Computed values

Within r2SCAN, monoclinic Ca5Ag4 intermetallic in C2/m, no. 12 is found to have a rigidity modulus of 11.7 GPa, an E of 31.2 GPa, a Poisson's ratio ν of 0.34, a crystal density of 4.06 g/cm³, a bulk modulus B of 31.5 GPa and a universal anisotropy index A^U of 2.9. A neutral cobalt-site vacancy in cubic HfCoNi4 intermetallic in F-43m, no. 216 (24-atom supercell, referenced to the pure elements) was studied in r2SCAN (remark: doubtful: it includes the strain energy of another functional's geometry), where its E_form equals 1.48 eV. monoclinic barium calcium copper phosphide (BaCaCu8P4) in C2/m, no. 12 (ε_biax = +1.5% in the (100) plane) was studied in HSE06, where its theoretical Eg equals 0.00 eV. rhombohedral potassium hafnium telluride (KHfTe2) in R3m, no. 160 was studied in r2SCAN, where its atomic volume equals 31.2 Å³ per atom. triclinic C7H16N6O3 in P-1, no. 2 was studied in r²SCAN + spin-orbit coupling, where its energy separation of the spin-split valence bands equals 0.00 meV, its valence-band spin-splitting strength αv equals 0.00 eV Å, its magnitude of the conduction-band spin splitting equals 0.00 meV and its CB spin-splitting coefficient α equals 0.00 eV Å. orthorhombic Si2CN4 in Aea2, no. 41 (-1.2% axial strain in the [100] direction) was studied in HSE06, where its atomic volume equals 13.1 Å³ per atom. Within r²SCAN with HSE06 band edges, a chlorine-for-oxygen substitution in monoclinic La2O2(O2) in C2/m, no. 12 (Wyckoff position 4i (0.43, 0, 0.57), chemical potentials set by the decomposition products) is found to have a charge-state +1 formation energy (EF at the VB maximum) of 0.41 eV, a charge-state 0 formation energy (EF at the VB maximum) of 2.14 eV and a charge-state -1 formation energy (EF at the VB maximum) of 3.90 eV. Within r2SCAN, hexagonal BaAl(BO3)F2 in P-62c, no. 190 (temperature: 600 K) is found to have a phonon thermal conductivity of 1.7 W/m-K, an isotopically pure lattice thermal conductivity of 1.8 W/m-K, a lattice thermal conductivity κL for 100 nm grains of 1.6 W/m-K, a lattice component of thermal diffusivity of 0.58 mm²/s, a constant-volume heat capacity of 3.00 MJ/(m³ K) and a Cv-weighted anharmonic phonon linewidth as % of frequency of 5.4. orthorhombic lanthanum rhodium germanide (LaRh5Ge2) in Immm, no. 71 was studied in r2SCAN, where its mean La Bader volume equals 20.5 Å³, its mean Rh Bader volume equals 17.4 Å³ and its mean Ge Bader volume equals 13.3 Å³. a ZrC/AlP(001) Schottky contact was studied in r2SCAN, where its interface energy per unit area equals 0.49 J m⁻². Within r2SCAN, tetragonal Co8Au intermetallic in I4/mmm, no. 139 is found to have a lightness (L*) of 85, an a* of 0.00, a CIELAB b* of 4 and a C* value in CIELAB color space of 4. monoclinic IrSbP in P21/c, no. 14 (ε_biax = +0.8% in the (001) plane) was studied in SevenNet-0 (machine-learned potential), where its atomic volume equals 19.3 Å³ per atom. Within r²SCAN with HSE06 band edges, zinc on the calcium site in orthorhombic calcium zinc oxide (Ca2ZnO3) in Cmc21, no. 36 (in the growth environment that most promotes this defect) is found to have a formation energy with the Fermi level at midgap of 0.11 eV. Within SOGGA, tetragonal zirconium platinum nickel silicide (Zr2Pt3NiSi4) in P-4m2, no. 115 is found to have a density of states within about 0.4 eV of the Fermi energy of 0.403 states/eV per atom. rhombohedral InGa3N2As2 in R3m, no. 160 was studied in PET-MAD-S 1.6 (machine-learned potential), where its lowest Γ-point phonon frequency excluding acoustic modes (imaginary reported as negative) equals 41.16 1/cm. triclinic C16H16Ag2F6N2O6S4 in P-1, no. 2 was studied in r²SCAN+rVV10, where its C11 equals 20.9 GPa, its C12 equals 10.3 GPa, its C13 equals 17.3 GPa, its C22 equals 21.3 GPa, its C23 equals 11.2 GPa and its C33 equals 25.5 GPa. Within r2SCAN, LaCu4Al2 in I4/mmm is found to have an optical reflectivity R at 450 nm of 60 %, an optical reflectivity R at 550 nm of 57 %, an optical reflectivity R at 633 nm of 56 % and an optical reflectivity R at 650 nm of 56 %. Within r²SCAN + spin-orbit coupling, tetragonal lithium silicide (LiSi) in I41/a, no. 88 (remark: The undoped crystal's own electrons and holes change the coefficient by 10 μV/K or more up to 10¹⁹ per cm³ at 300 K, up to 10²⁰ at 600 K and up to 10²⁰ at 900 K, and the second set's often at heavier doping and lower temperature too. Those values, of which some even have their sign reversed, hang on the gap, and on giving electrons and holes the same relaxation time. r2SCAN usually makes a gap too narrow. HSE06 gives these bands a gap of 0.23 eV) is found to have a ratio of a-axis electrical conductivity to relaxation time at room temperature without doping of 0.78 ×10¹⁸ per Ω m s, a ratio of a-axis electrical conductivity to relaxation time at 600 K without doping of 3.5 ×10¹⁸ per Ω m s, a ratio of a-axis electrical conductivity to relaxation time at 900 K without doping of 8.2 ×10¹⁸ per Ω m s, an intrinsic σ/τ along c at room temperature of 0.58 ×10¹⁸ per Ω m s, an intrinsic σ/τ along c at 600 K of 2.7 ×10¹⁸ per Ω m s and an intrinsic σ/τ along c at 900 K of 7.2 ×10¹⁸ per Ω m s. Within r2SCAN, cubic ScHfRuRh intermetallic in F-43m, no. 216 is found to have a bulk modulus K of 179 GPa. hexagonal PrZnGa intermetallic in P63/mmc, no. 194 was studied in r2SCAN, where its plasma frequency ωp equals 3.28 eV, its vF,rms equals 4.89 ×10⁵ m/s, its figure of merit ρ0λ equals 26.5 ×10⁻¹⁶ Ω m², its lowest free-carrier plasma energy equals 2.05 eV, its largest intraband plasma frequency equals 3.74 eV and its product of bulk resistivity and mean free path (ρ0λ) along the optimal axis equals 22.2 ×10⁻¹⁶ Ω m². a (001)-oriented tetragonal Y4Ge2N surface in I4/mmm, no. 139 was studied in r2SCAN, where its r2SCAN-calculated energy of nondissociative adsorption of N2 equals -0.48 eV. Within r2SCAN, monoclinic Sr2Ru2Si2C in C2/m, no. 12 is found to have a C11 of 188 GPa, a C12 of 49.6 GPa, a C13 of 23.5 GPa, a C22 of 173 GPa, a C23 of 42.7 GPa and a C33 of 99.7 GPa. Within r2SCAN, monoclinic scandium niobium germanide (Sc2Nb3Ge4) in P21/c, no. 14 is found to have a ρλ figure of merit along the worst transport axis of 31.7 ×10⁻¹⁶ Ω m². MgHfPt6 in P4/mmm was studied in r2SCAN, where its ρλ figure of merit along the worst transport axis equals 13.8 ×10⁻¹⁶ Ω m².